Calculated properties

Crystal & Symmetry & Functional & Result \\
\hline
tetragonal CoKO$_4$V & I$\bar{4}$, No. 82 & r2SCAN+U & volume of the conventional unit cell 251.4 Å³; number of formula units Z 2 \\
monoclinic S$_3$Ti & P2$_1$/m, No. 11 & PET-OMat-S+D3(BJ) (machine-learned potential) & conventional cell volume (8 atoms) 140.9 Å³ \\
monoclinic O$_5$TaV & P2$_1$/c, No. 14 & r2SCAN+U+rVV10 & cell volume (Z = 8) 887.0 Å³ \\
hexagonal LaPd & P6$_3$/mmc, No. 194 & DFT (LDA) & volume of the unit cell (Z = 2) 99.98 Å³; volume per atom 24.99 Å³ \\
WNi2 & Immm & DFT-r2SCAN & volume of the conventional unit cell (6 atoms) 72.65 Å³ \\
tetragonal Se$_4$V$_5$ & I4/m, No. 87 & DFT-r2SCAN & volume of the conventional unit cell (Z = 2) 286.7 Å³ \\
tetragonal Al$_2$CoNi & P4/mmm, No. 123 & DFT-PBEsol & volume of the unit cell (Z = 1) 46.02 Å³ \\
tetragonal CdHg$_4$Se$_5$ & I$\bar{4}$, No. 82 & DFT (LDA) & volume of the unit cell 549.3 Å³; number of formula units Z 2 \\